PBEsol gives cubic F<sub>6</sub>FeKRb<sub>2</sub> a unit cell volume (40 atoms) of 693.9 Å³ and a volume per atom of 17.35 Å³.
PBEsol predicts that BiK<sub>2</sub>Mg<sub>2</sub>Sb in P4mm has a unit cell volume of 191.6 Å³ and a number of atoms in the cell of 6.
rigid-ion Morse (force field) predicts that O<sub>4</sub>SiSn in Cmmm has a unit cell volume of 121.0 Å³ and a number of formula units Z of 2.
SG4 gives Ga<sub>2</sub>GeRu<sub>2</sub> in P-3m1 a unit cell volume of 76.73 Å³ and a number of atoms in the cell of 5.
PBE predicts that MoO<sub>5</sub>V in I4mm has a unit cell volume of 233.6 Å³ and a number of formula units Z of 2.
HSE06 predicts that Cs2Ca2SbBi in P4mm has a unit cell volume of 268.6 Å³, a number of atoms in the cell of 6 and a volume per atom of 44.77 Å³.
SCAN+rVV10 predicts that MnS in I-4m2 has a unit cell volume (Z = 2) of 83.81 Å³.
r²SCAN gives GaHfNi<sub>2</sub> in Fm-3m a unit cell volume of 217.8 Å³, a number of formula units Z of 4 and a volume per atom of 13.61 Å³.
PET-OMAD-S (machine-learned potential) gives Ga<sub>4</sub>HfSb<sub>4</sub>Zr<sub>3</sub> in I4mm a unit cell volume of 502.0 Å³ and a number of atoms in the cell of 24.
r²SCAN predicts that Y3InO6 in R-3 has a unit cell volume (hexagonal axes) of 868.8 Å³, a number of formula units Z of 6 and a volume per atom of 14.48 Å³.
HSE06+D3 predicts that F<sub>3</sub>MgNa in Pnma has a unit cell volume of 218.4 Å³ and a number of atoms in the cell of 20.
r²SCAN predicts that NiO<sub>6</sub>Sr<sub>2</sub>Zr in I4/m has a unit cell volume (20 atoms) of 241.2 Å³.
r²SCAN predicts that GaGeKS<sub>4</sub> in I-4 has a unit cell volume (Z = 2) of 363.0 Å³.
HSE06 predicts that AgTeY<sub>2</sub> in Cmcm has a unit cell volume of 436.0 Å³ and a number of formula units Z of 4.
SevenNet-l3i5 (machine-learned potential) predicts that Al<sub>5</sub>N<sub>2</sub>PSb<sub>2</sub> in Imm2 has a unit cell volume (20 atoms) of 347.7 Å³ and a volume per atom of 17.38 Å³.
r²SCAN predicts that Mn<sub>3</sub>O<sub>8</sub>S in P2 (remark: not the ground state) has a unit cell volume of 110.6 Å³ and a number of atoms in the cell of 12.